Task: estimate the DFT (r2SCAN) result for Mg2AuGa in P21/m, #11.
Answer: mean Mg Bader volume 6.6 Å³, mean Au Bader volume 34.5 Å³ and mean Ga Bader volume 26.4 Å³

Q: What does r2SCAN+U give for K2CoF6 in Fm-3m?
A: The mean K Bader volume is 18.3 Å³, the mean Co Bader volume is 6.0 Å³ and the mean F Bader volume is 14.5 Å³.

Q: What does DFT (r2SCAN) give for LaMgSn6 in P4/mmm?
A: The mean La Bader volume is 23.9 Å³, the mean Mg Bader volume is 7.7 Å³ and the mean Sn Bader volume is 30.1 Å³.

Q: What does DFT (r2SCAN) give for NbSn3 in Imm2, #44?
A: The mean Nb Bader volume is 18.2 Å³ and the mean Sn Bader volume is 25.2 Å³.

Task: estimate the DFT (r2SCAN) result for W2NiIr9 in P4/mmm, #123.
Answer: mean W Bader volume 11.7 Å³, mean Ni Bader volume 10.0 Å³ and mean Ir Bader volume 15.2 Å³

Task: estimate the DFT (r2SCAN) result for YFe2Co2 in I4/mmm, #139.
Answer: mean Y Bader volume 14.6 Å³, mean Fe Bader volume 14.0 Å³ and mean Co Bader volume 16.4 Å³

Task: estimate the r2SCAN+rVV10 result for FrCeCuS3 in Cmcm.
Answer: mean Fr Bader volume 40.4 Å³, mean Ce Bader volume 18.2 Å³, mean Cu Bader volume 13.6 Å³ and mean S Bader volume 30.0 Å³

Task: estimate the r2SCAN+rVV10 result for CsTb2Ag3Te5 in Cmcm.
Answer: mean Cs Bader volume 36.7 Å³, mean Ag Bader volume 22.9 Å³, mean Tb Bader volume 18.3 Å³ and mean Te Bader volume 39.6 Å³

Task: estimate the DFT (r2SCAN) result for Y7SiSe5 in Cmcm, #63.
Answer: mean Y Bader volume 17.9 Å³, mean Si Bader volume 38.3 Å³ and mean Se Bader volume 31.5 Å³

Q: What does r2SCAN+rVV10 give for C10H9ClN2O in P-1?
A: The mean C Bader volume is 9.7 Å³, the mean H Bader volume is 5.9 Å³, the mean O Bader volume is 17.3 Å³, the mean N Bader volume is 11.6 Å³ and the mean Cl Bader volume is 30.1 Å³.

Q: What does DFT (r2SCAN) give for κ-Hf9Mo4S?
A: The mean Hf Bader volume is 18.6 Å³, the mean Mo Bader volume is 21.8 Å³ and the mean S Bader volume is 21.5 Å³.

Q: What does DFT (r2SCAN) give for TiAu in P4/mmm, #123?
A: The mean Ti Bader volume is 11.0 Å³ and the mean Au Bader volume is 22.9 Å³.

Task: estimate the DFT (r2SCAN) result for Ba2Au3Zn4Sn in P-4m2, #115.
Answer: mean Ba Bader volume 26.2 Å³, mean Au Bader volume 28.4 Å³, mean Zn Bader volume 17.0 Å³ and mean Sn Bader volume 27.0 Å³

Task: estimate the DFT (r2SCAN) result for VRh3 in P63/mmc.
Answer: mean V Bader volume 9.1 Å³ and mean Rh Bader volume 14.9 Å³

Task: estimate the DFT (r2SCAN) result for Na2Mg2F7 in Fd-3m, #227.
Answer: mean Na Bader volume 8.5 Å³, mean Mg Bader volume 4.3 Å³ and mean F Bader volume 15.6 Å³

Q: What does DFT (r2SCAN) give for CaTeO3 in P21, #4?
A: The mean Ca Bader volume is 12.1 Å³, the mean Te Bader volume is 24.1 Å³ and the mean O Bader volume is 16.6 Å³.

Task: estimate the r2SCAN+U result for Cs3Rb2NpF9 in P-3m1, #164.
Answer: mean Cs Bader volume 40.3 Å³, mean Rb Bader volume 24.8 Å³, mean Np Bader volume 16.9 Å³ and mean F Bader volume 19.2 Å³

Q: What does r2SCAN+rVV10 give for C15H20O4S in P-1, #2?
A: The mean C Bader volume is 9.3 Å³, the mean H Bader volume is 6.1 Å³, the mean O Bader volume is 15.9 Å³ and the mean S Bader volume is 6.8 Å³.

Q: What does r2SCAN+rVV10 give for Sr2MnGaSe5 in Cmc21, #36?
A: The mean Sr Bader volume is 18.9 Å³, the mean Mn Bader volume is 12.0 Å³, the mean Ga Bader volume is 13.9 Å³ and the mean Se Bader volume is 32.2 Å³.

Task: estimate the DFT (r2SCAN) result for V12Fe3Co in Pmmm, #47.
Answer: mean V Bader volume 11.2 Å³, mean Fe Bader volume 16.1 Å³ and mean Co Bader volume 16.2 Å³

Task: estimate the DFT (r2SCAN) result for YMg2Au2Zn2 in R-3m, #166.
Answer: mean Y Bader volume 15.9 Å³, mean Mg Bader volume 7.1 Å³, mean Au Bader volume 34.7 Å³ and mean Zn Bader volume 18.7 Å³

Q: What does DFT (r2SCAN) give for Ag4P3Se4 in P-1?
A: The mean Ag Bader volume is 21.4 Å³, the mean P Bader volume is 17.5 Å³ and the mean Se Bader volume is 29.7 Å³.

Task: estimate the DFT (r2SCAN) result for VWMo6 in P4/mmm, #123.
Answer: mean V Bader volume 10.8 Å³, mean W Bader volume 16.8 Å³ and mean Mo Bader volume 15.9 Å³

Q: What does r2SCAN+rVV10 give for BaSn2Bi in Cmcm, #63?
A: The mean Ba Bader volume is 29.8 Å³, the mean Sn Bader volume is 34.4 Å³ and the mean Bi Bader volume is 38.9 Å³.